Simulation summary

Ru6GeSi2 (P-62m)
functional: GGA-PBEsol
formation energy per atom: -0.19 eV atom⁻¹